PBE gives rock-salt rubidium hydride (RbH) [Fm-3m] (remark: doubtful) an average linear thermal expansion coefficient at room temperature of 42.75 ×10⁻⁶ K⁻¹, a Gruneisen gamma at room temperature of 1.222, a heat capacity at room temperature under constant pressure of 41.78 J/(mol K) and an entropy at 298.15 K of 64.68 J/(mol K).
PET-OMAD-S (machine-learned potential) predicts that BeAlNi2 [Fm-3m] has an average linear thermal expansion coefficient at room temperature of 11.55 ×10⁻⁶ K⁻¹, a Gruneisen gamma at room temperature of 1.709, a heat capacity at room temperature under constant pressure of 86.56 J/(mol K) and an entropy at 298.15 K of 90.48 J/(mol K).
PBEsol predicts that Y2PS [P4/mmm] has an average linear thermal expansion coefficient at room temperature of 9.671 ×10⁻⁶ K⁻¹, a Gruneisen gamma at room temperature of 1.585, a heat capacity at room temperature under constant pressure of 92.96 J/(mol K) and an entropy at 298.15 K of 111.88 J/(mol K).
PBEsol predicts that CsCl-type LaCd has an average linear thermal expansion coefficient at room temperature of 11.01 ×10⁻⁶ K⁻¹, a Gruneisen gamma at room temperature of 1.140, a heat capacity at room temperature under constant pressure of 51.46 J/(mol K) and an entropy at 298.15 K of 104.74 J/(mol K).